CoNiGe (Pnma, No. 62) was studied in r2SCAN meta-GGA, where its 3d-projected local density of states at the Fermi level per eV per cobalt atom equals 0.77, its 3d-projected local density of states at the Fermi level per eV per nickel atom equals 0.61, its 4s-projected local density of states at the Fermi level per eV per germanium atom equals 0.020 and its 4p-projected local density of states at the Fermi level per eV per germanium atom equals 0.17.
Within r²SCAN shifted to the HSE06 gap, La2ScInO6 (P21/c, No. 14) is found to have a refractive index extrapolated to infinite wavelength of 2.03, an ε∞ of 4.11, a n(589 nm) of 2.06, a long-wavelength birefringence of 0.033, a 589 nm birefringence of 0.035 and a V-number of 41.
Within r2SCAN meta-GGA, CaPd3Pt2 (P6/mmm, No. 191) is found to have a volume-normalized absorption cross section of a small nanosphere in water (400–700 nm) of 18 μm²/μm³ and a volume-normalized absorption cross section of a small nanosphere in water (700–1350 nm) of 4.0 μm²/μm³.
Within r2SCAN meta-GGA, Sr2CaF6 (Immm, No. 71) (at 300 K) is found to have a Λ_median of heat-carrying phonons of 21 nm, a thermal-conductivity-weighted median phonon group velocity of 2.9 km/s and a κ-weighted median phonon relaxation time of 6.4 ps.
Within r2SCAN meta-GGA, the Ta 4f core level of Ta2Se (P4/nmm) (reference: tantalum, in space group 229) is found to have a XPS binding energy referenced to EF of 22.66 eV, a core-level shift of 1.06 eV, an initial-state shift of 1.04 eV and a final-state contribution to the core-level shift of 0.01 eV.
Within r²SCAN+U+rVV10, TiNb2O6 (P42/mnm) is found to have a net magnetization of 0.00 μ_B/atom.
Within r2SCAN meta-GGA, yuanjiangite (AuSn) is found to have a density of electronic states g(E) within roughly 0.4 eV on either side of the Fermi level of 0.320 states/eV per atom.
TiRhZn2 (P21/m) was studied in r2SCAN meta-GGA, where its density of states at the Fermi level equals 0.54 per eV per atom.
Within r2SCAN meta-GGA, Mg2ZrGa (P4/mmm, No. 123) is found to have an average interband dielectric loss factor ε″ over the 800–2500 nm band of 23.
Os(0001) on ZnGa2O4(001) (spinel structure) was studied in r²SCAN+rVV10, where its separation between the metal and substrate slabs equals 1.94 angstrom.
Free holes in BiInSe3 (Cmc21, No. 36) was studied in HSE06+SOC, where its 300 K Seebeck coefficient when doped to 1e+18 carriers per cubic centimeter equals 469 μV K⁻¹, its 300 K Seebeck coefficient when doped to 1e+19 carriers per cubic centimeter equals 284 μV K⁻¹, its 300 K Seebeck coefficient when doped to 1e+20 carriers per cubic centimeter equals 159 μV K⁻¹ and its 300 K Seebeck coefficient when doped to 1e+21 carriers per cubic centimeter equals 54 μV K⁻¹.
Within MACE-MPA-0 (machine-learned potential), Ge6SnSSe6 (R3m, No. 160) is found to have a formation energy from the elements of -0.24 eV per atom.
HfRh (Pnma, No. 62) was studied in r2SCAN meta-GGA, where its unscreened Drude plasma energy equals 3.24 eV, its smallest principal Drude plasma energy ħω_p equals 2.63 eV, its lowest plasmon energy ħω_pl equals 13.99 eV, its fraction of incident sunlight absorbed by an opaque specimen equals 46 %, its visible light transmittance of a 10 nm film equals 25 % and its hyperbolic window width equals 0.00 eV.
Within DFT (PBEsol), Sc2ZrIn (P4/mmm, No. 123) (-2% biaxial strain in the (001) plane) (remark: without LO-TO splitting) is found to have a highest Γ-point phonon frequency of 205 1/cm.
FePd5Ag2 (I4/mmm) was studied in r2SCAN meta-GGA, where its atomic volume equals 15.2 A^3/atom.
Within r2SCAN meta-GGA, Zr3Co2RuGa3 (P-62m, No. 189) is found to have a maximum sphere-projected spin moment of 1.03 Bohr magnetons, a splitting between spin-up and spin-down bands averaged over the top 1 eV of filled states of 0.013 eV, a mean spin-splitting energy over the first 1 eV of the unoccupied bands of 0.007 eV, a highest degree of spin polarisation of an electric current of 0.0 % and an energy difference E_non-AM − EAM between the most stable non-altermagnetic and altermagnetic orders of 17 meV per magnetic atom.
Ca3GaAl (Cmcm) was studied in r2SCAN meta-GGA, where its mean Bader effective charge QB of Ca equals 1.21 e, its mean Bader effective charge QB of Ga equals -1.83 e and its mean Bader effective charge QB of Al equals -1.80 e.
Ni15PdSb4 (P4/mmm) was studied in r²SCAN+SOC, where its magnetic polarization J (spin only) equals 0.08 T.
Mg2MnRuN4 (Cm, No. 8) was studied in r2SCAN meta-GGA, where its density equals 5.76 g cm⁻³, its formation energy with respect to competing phases equals 51 meV per atom and its cohesion energy equals 4.58 eV per atom.
Within r2SCAN meta-GGA, CsAgAlF6 (Pnma, No. 62) is found to have an E above hull of 0.0 meV per atom, a cohesion energy of 4.27 eV per atom and a density of 4.61 g cm⁻³.
Ag diffusing interstitially in AgCuS (Pnma, No. 62) (ion charge: 1, path: the easiest that leads in all three directions) was studied in r²SCAN on a learned potential's paths, where its energy barrier for 3D migration equals 0.67 eV.
Within r2SCAN meta-GGA, FeTl12 (Im-3, No. 204) is found to have a density of 11.20 g cm⁻³, an avg. NN distance rNN of 3.228 angstrom, an a-axis lattice constant of 9.060 angstrom and an average distance from the Tl site to its 11 nearest neighbors of 3.383 angstrom.
Within r2SCAN meta-GGA, Tb4HfAl15 (R-3m) is found to have a formation energy from the elements of -0.44 eV per atom.
Within r²SCAN+U, CuGaF5 (Immm, No. 71) is found to have a net magnetization of 0.00 μ_B/atom.